First-principles data

Q: What does PBEsol give for CuGaCl4 [I-4]?
A: The unit cell volume (12 atoms) is 298.3 Å³ and the volume per atom is 24.86 Å³.

Q: What does MACE-MPA-0 (machine-learned potential) give for PbZrO₃ (lead zirconate) [R3̄c, rhombohedral]?
A: The volume of the conventional unit cell (hexagonal axes, Z = 6) is 439.1 Å³.

Task: estimate the PBE result for the sodium tantalum chromium hydride NaTaCrH₆ [F4̄3m, cubic].
Answer: cell volume (36 atoms) 262.8 Å³ and volume per atom 7.300 Å³

Task: estimate the MACE-MPA-0+D3(BJ) (machine-learned potential) result for Hg₃GeO₄ [P1, triclinic].
Answer: unit cell volume 143.2 Å³ and number of formula units Z 1

Task: estimate the r2SCAN result for Cu₆OF₁₁ [Amm2, orthorhombic].
Answer: conventional cell volume 420.5 Å³ and number of formula units Z 2

Task: estimate the r2SCAN result for InGa4P2N2Sb [Cm].
Answer: cell volume V (20 atoms) 372.1 Å³

Task: estimate the AM05 result for the zirconium platinum silicide ZrPt₆Si₄ [P6̄m2, hexagonal].
Answer: volume of the unit cell (Z = 1) 164.6 Å³

Q: What does LDA give for InAl₂BAs₄ [P3m1, trigonal]?
A: The unit cell volume (Z = 1) is 170.4 Å³ and the volume per atom is 21.30 Å³.

Q: What does r2SCANh give for the barium osmium iridium boride BaOsIrB₂ [I4̄m2, tetragonal]?
A: The volume of the conventional unit cell is 181.3 Å³ and the number of atoms in the cell is 10.

Q: What does PET-OMAD-S (machine-learned potential) give for Pt2Mo-type VNi₂ [Immm, orthorhombic]?
A: The conventional cell volume (6 atoms) is 65.87 Å³ and the volume per atom is 10.98 Å³.

Q: What does r2SCAN+D3(BJ) give for V₈Te₃Se [I4mm, tetragonal]?
A: The volume of the conventional unit cell is 419.4 Å³ and the number of formula units Z is 2.

Q: What does EAM (force field) give for fcc titanium?
A: The cell volume is 71.39 Å³, the number of atoms in the cell is 4 and the volume per atom is 17.85 Å³.

Q: What does PET-OMat-S (machine-learned potential) give for the vanadium chromium oxide VCr₂O₆ [P4₂/mnm, tetragonal]?
A: The cell volume V is 183.6 Å³ and the number of atoms in the cell is 18.

Task: estimate the r2SCAN result for Cu7In6TiO14 [R-3].
Answer: unit cell volume (hexagonal axes, 84 atoms) 1131 Å³

Q: What does rev-vdW-DF2 give for the yttrium carbide Y₃C [Immm, orthorhombic]?
A: The unit cell volume (Z = 2) is 199.8 Å³.

Q: What does r2SCAN give for the sodium silver copper fluoride NaAgCu₂F₈ [I4̄, tetragonal]?
A: The conventional cell volume (Z = 2) is 296.4 Å³ and the volume per atom is 12.35 Å³.

Q: What does r2SCAN give for holmium nickelate perovskite [Pnma, orthorhombic]?
A: The unit cell volume is 207.2 Å³ and the number of formula units Z is 4.

Q: What does r2SCAN+rVV10 give for MgHgSn2P4 [I-4]?
A: The unit cell volume is 399.0 Å³ and the number of formula units Z is 2.

Task: estimate the r2SCAN result for BaPbO₃ (barium metaplumbate) [R3m, rhombohedral].
Answer: unit cell volume (hexagonal axes) 237.2 Å³ and number of atoms in the cell 15

Task: estimate the PET-OMat-S (machine-learned potential) result for intermetallic RhCo₂ [P3̄m1, trigonal].
Answer: volume of the unit cell 36.59 Å³ and number of formula units Z 1

Q: What does r2SCAN give for intermetallic La₂Ni₉Zn [Cmmm, orthorhombic]?
A: The volume of the conventional unit cell is 341.5 Å³ and the number of atoms in the cell is 24.

Q: What does SevenNet-0 (machine-learned potential) give for Ge₄S₂SeTe [Pmmm, orthorhombic]?
A: The conventional cell volume (8 atoms) is 183.3 Å³ and the volume per atom is 22.91 Å³.

Task: estimate the Stillinger-Weber (force field) result for ordered Cd₀.₂Hg₀.₈Te [Imm2, orthorhombic].
Answer: unit cell volume 675.1 Å³ and number of atoms in the cell 20

Task: estimate the r2SCAN result for intermetallic HfRh₂Zn [P4/mmm, tetragonal].
Answer: unit cell volume (Z = 1) 60.04 Å³

Q: What does PET-OMat-S (machine-learned potential) give for Pb₃Si₃P₈ [P6̄, hexagonal]?
A: The cell volume is 376.0 Å³ and the number of atoms in the cell is 14.

Task: estimate the r2SCAN result for MnAl2Si [P63/mmc].
Answer: volume of the conventional unit cell 108.4 Å³ and number of atoms in the cell 8

Task: estimate the r2SCAN result for CaY3C6 [R3c].
Answer: cell volume V (hexagonal axes) 861.6 Å³ and number of formula units Z 6

Q: What does HSE06 give for Pb₂SnSTeSe [Cmcm, orthorhombic]?
A: The unit cell volume is 722.4 Å³ and the number of formula units Z is 4.

Task: estimate the rVV10 result for LuAt3 [Cmcm].
Answer: unit cell volume (Z = 4) 663.2 Å³

Q: What does r2SCAN+rVV10 give for KPb4(AsO4)3 [P63]?
A: The unit cell volume is 642.4 Å³ and the number of formula units Z is 2.

Q: What does LDA give for GeSbSe₃ [R3m, rhombohedral]?
A: The volume of the conventional unit cell (hexagonal axes) is 348.4 Å³ and the number of formula units Z is 3.

Q: What does PW91+U give for SnSiO₄ [Cmmm, orthorhombic]?
A: The cell volume V is 122.5 Å³ and the number of formula units Z is 2.